DFT results

PET-OMAD-S (machine-learned potential) run on Cu₄ICl₃ in P4̄3m, No. 215 finished: G_Hill = 11.86 GPa, polycrystalline Young's modulus (Hill) = 33.28 GPa, highest Γ-point phonon frequency of the simulation cell = 234.7 cm^-1, E_mix (ref. CuI and CuCl, both F4̄3m) = 15.97 meV/atom, Hill-averaged Poisson ratio = 0.404, polycrystalline longitudinal elastic wave velocity vl = 3.833 km/s
DFT (PBEsol) run on CoAl₃ in P4/mmm, No. 123 finished: formation energy per atom = -0.28 eV atom⁻¹ [measured: CoAl3 (phase not stated): formation enthalpy -36.4 kcal/mol (298 K)]